| Crystal | Space group | Case | Method | Median heat-carrier MFP [nm] | Median v_g of heat-carrying phonons [km s⁻¹] | Median heat-carrier lifetime [ps] |
|---|---|---|---|---|---|---|
| LaY3V4O16 | C222, #21 | absolute temperature 300 K | r²SCAN | 29 | 3.5 | 7.3 |
| SrSi2O5 | Cmce, #64 | absolute temperature 600 K | r²SCAN | 6.5 | 3.6 | 2.0 |
| Mn5SnO12 | C2/m | at 600 K | r²SCAN+U+rVV10 | 19 | 4.8 | 3.7 |
| Sr4AlRuO8 | Cmmm, #65 | absolute temperature 600 K | r²SCAN | 16 | 3.5 | 4.8 |
| Sr2LaSbO6 | P21/c, #14 | absolute temperature 600 K | r²SCAN | 9.3 | 2.8 | 2.7 |
| Ba2Ag(PO4)2 | C2/m, #12 | absolute temperature 300 K | r²SCAN | 27 | 2.3 | 10 |
| Ga2GeTe | I-42d, #122 | absolute temperature 600 K | r²SCAN+rVV10 | 41 | 2.0 | 20 |
| Sr5(O2)(PO4)3 | P63/m, #176 | absolute temperature 300 K | r²SCAN | 14 | 2.9 | 5.1 |